{"compound": "tetragonal intermetallic Fe3Ni", "space_group": "I4/mmm", "method": "r²SCAN", "energy above the ground-state hull [meV per atom]": 61, "cohesive energy (E_coh) [eV/atom]": 4.67, "density of states at the Fermi level [per eV per atom]": 0.51, "band value of the electronic specific heat coefficient [mJ/(mol K²)]": 4.80, "density [g/cm³]": 8.04}
{"compound": "orthorhombic calcium gallium oxide (Ca5Ga6O14)", "space_group": "Cmc21", "method": "r²SCAN", "Cv (T = 50 K) [J/(mol K)]": 75, "Cv (T = 100 K) [J/(mol K)]": 210, "Cv (T = 200 K) [J/(mol K)]": 388, "Cv (T = 298 K) [J/(mol K)]": 480, "Cv (T = 600 K) [J/(mol K)]": 578, "Cv (T = 1000 K) [J/(mol K)]": 608}
{"compound": "ScMn3C2", "space_group": "Amm2", "method": "r²SCAN", "energy above the ground-state hull [meV per atom]": 92, "cohesive energy (E_coh) [eV/atom]": 5.02, "density of states at the Fermi level [per eV per atom]": 0.53, "band value of the electronic specific heat coefficient [mJ/(mol K²)]": 7.50, "density [g/cm³]": 5.52}
{"compound": "tetragonal lanthanum cobalt nickel phosphide (La2CoNi3P4)", "space_group": "P-4m2", "method": "r²SCAN", "energy above the ground-state hull [meV per atom]": 24, "cohesive energy (E_coh) [eV/atom]": 5.05, "density of states at the Fermi level [per eV per atom]": 0.27, "band value of the electronic specific heat coefficient [mJ/(mol K²)]": 6.5, "density [g/cm³]": 6.85}
{"compound": "LiEuErS3", "space_group": "C2/m", "method": "r²SCAN", "energy above the ground-state hull [meV per atom]": 6, "density of states at the Fermi level [per eV per atom]": 0.24, "band value of the electronic specific heat coefficient [mJ/(mol K²)]": 3.42, "density [g/cm³]": 5.44, "net moment μ_net not counting the erbium 4f electrons [μB per formula unit]": 0.00}
{"compound": "monoclinic cesium indium neptunium selenide (CsInNpSe3)", "space_group": "P21/m", "method": "r2SCAN+rVV10", "energy above the ground-state hull [meV per atom]": 58, "cohesive energy (E_coh) [eV/atom]": 4.12, "density of states at the Fermi level [per eV per atom]": 0.28, "band value of the electronic specific heat coefficient [mJ/(mol K²)]": 4.02, "density [g/cm³]": 5.84, "E_form (SOC) [eV/atom]": -1.354}
{"compound": "monoclinic GeNbO4", "space_group": "Cc", "method": "PET-MAD, harmonic, at constant volume, on a structure that the potential relaxed and DFT didn't", "harmonic phonon heat capacity at 298 K calculated with a machine-learned potential [J/(mol K)]": 113.4}
{"compound": "orthorhombic intermetallic Lu6Ni2Ga", "space_group": "Immm", "method": "r²SCAN", "energy above the ground-state hull [meV per atom]": 0.0, "cohesive energy (E_coh) [eV/atom]": 4.63, "density of states at the Fermi level [per eV per atom]": 0.70, "band value of the electronic specific heat coefficient [mJ/(mol K²)]": 14.76, "density [g/cm³]": 10.2}
{"compound": "tetragonal intermetallic MgNb2Pt9", "space_group": "P4/mmm", "method": "r²SCAN", "energy above the ground-state hull [meV per atom]": 22, "cohesive energy (E_coh) [eV/atom]": 6.18, "density of states at the Fermi level [per eV per atom]": 0.20, "band value of the electronic specific heat coefficient [mJ/(mol K²)]": 5.5, "density [g/cm³]": 17.5, "E_form (SOC) [eV/atom]": -0.686}
{"compound": "monoclinic iron aluminum gallium boride (Fe6AlGa2B6)", "space_group": "C2/m", "method": "PBEsol+DMFT", "electronic specific heat coefficient [mJ/(mol K²)]": 82.17}
{"compound": "hexagonal intermetallic Ni3InSn2", "space_group": "P6/mmm", "method": "PBEsol+DMFT", "electronic specific heat coefficient [mJ/(mol K²)]": 5.100}
{"compound": "orthorhombic intermetallic Ti5Au6Al", "space_group": "Immm", "method": "r²SCAN", "energy above the ground-state hull [meV per atom]": 49, "cohesive energy (E_coh) [eV/atom]": 4.41, "density of states at the Fermi level [per eV per atom]": 0.57, "band value of the electronic specific heat coefficient [mJ/(mol K²)]": 16.1, "density [g/cm³]": 11.87, "E_form (SOC) [eV/atom]": -0.486}